Computed values

| crystal | symmetry | system | theory | density of states within about 0.2 eV of the Fermi level [states/eV per atom] | energy relative to the unstrained cell [meV/atom] | mean in-plane stress, positive in tension [GPa] |
|---|---|---|---|---|---|---|
| VNbMoP3 | R3, #146 | (0001)-plane biaxial strain: -1.6% | PBEsol | 0.487 | 6.523 | -4.672 |